Calculated properties

## stillwellite-type SrBPO5
r2SCAN meta-GGA results
net magnetic moment per formula unit: 0.00 μB

## TaMn2Al in Fm-3m
WC results
total magnetic moment: 1.98 μB per formula unit

## LiRh2Si2 in I4/mmm
DFT (PBE) results
total magnetic moment: 0.00 μB/formula unit

## YMn2In in R3m
DFT (PBEsol) results
remark: doubtful
total magnetic moment per formula unit: 0.14 μB

## Rb2Ta2WTeO12 in C2/m
r2SCAN meta-GGA results
net moment: 0.00 μB per formula unit

## CoAgCu2 in P4/mmm
DFT (PBE) results
remark: another spin order may be lower
net magnetic moment: 1.65 μB per formula unit

## CsLi3Ba4As3 in P-6m2
r²SCAN+rVV10 results
total spin moment: 0.97 μB per formula unit

## RbMgPS4 in I-4
r²SCAN+rVV10 results
magnetic moment: 0.00 μB/formula unit

## RbAuTe2 in P4/mbm
r²SCAN+rVV10 results
net magnetic moment: 0.00 μB/formula unit

## Ra3Sn2S7 in P21/c
r²SCAN+rVV10 results
magnetic moment per formula unit: 0.00 μB

## K2NaMnF6 in I4/mmm
r²SCAN+U results
net magnetic moment: 4.0 μB/formula unit

## Sr2CoZnO2S2 in P3m1
DFT (PBEsol) results
remark: other calculations of this phase find no net moment
magnetic moment per formula unit: 2.98 μB

## Rb5BrF4 in R-3m
r2SCAN meta-GGA results
total spin moment: 0.00 μB/formula unit

## Ta3Al2N in P4132
DFT (PBEsol) results
total magnetic moment: 0.00 μB/formula unit

## Cu2RhO2F in R-3m
r2SCAN meta-GGA results
net magnetic moment: 0.00 μB/formula unit

## dolerophanite (Cu2O(SO4))
r2SCAN meta-GGA results
magnetic moment: 0.00 μB per formula unit

## Li2MgO2 in P-3m1
BEEF-vdW results
total spin moment: 0.00 μB per formula unit

## TiIrGa in Pnma
r2SCAN meta-GGA results
total spin moment per formula unit: 0.00 μB

## NdNiBi in F-43m
DFT (PBEsol) results
remark: other calculations of this phase find no net moment
total magnetic moment: 3.04 μB per formula unit

## Cs17Pr18AuS36 in P3m1
HSEsol results
remark: 4f moments left out
net magnetic moment per formula unit: 0.00 μB

## BeZn2Si3As6 in Pna21
r2SCAN meta-GGA results
magnetic moment: 0.00 μB/formula unit

## LaNb3O6 in R32
r2SCAN meta-GGA results
total magnetic moment: 0.00 μB per formula unit

## Ti4SiB7 in Pmmm
r2SCAN meta-GGA results
remark: the magnetic order is undecided
magnetic moment per formula unit: 0.00 μB

## TiGeSi2C2Sn2 in P3m1
DFT (PBE) results
remark: another spin order may be lower
magnetic moment: 2.33 μB per formula unit

## CsRbNi2Cl6 in P-6m2
r²SCAN+rVV10 results
remark: another spin order may be lower
magnetic moment: 4.0 μB per formula unit

## NdOs4B4 in P42/n
DFT (PBE) results
remark: 4f moments left out
magnetic moment per formula unit: 0.00 μB

## Ca2Cu4Si3P in P4mm
r2SCAN meta-GGA results
total spin moment: 0.00 μB per formula unit

## In3TiCu2O6 in C2/m
r2SCAN meta-GGA results
remark: doubtful; another spin order may be lower
net magnetic moment: 1.08 μB/formula unit

## KTi2OTe2 in P4/mmm
r²SCAN+rVV10 results
net magnetic moment: 0.00 μB per formula unit

## Li3AsF6 in P-1
r2SCAN meta-GGA results
magnetic moment per formula unit: 0.00 μB

## Na2MgSnSe4 in P2/m
r²SCAN+rVV10 results
magnetic moment: 0.00 μB/formula unit

## MoSbF6 in R-3
HSE03 results
remark: another spin order may be lower
magnetic moment: 3.00 μB/formula unit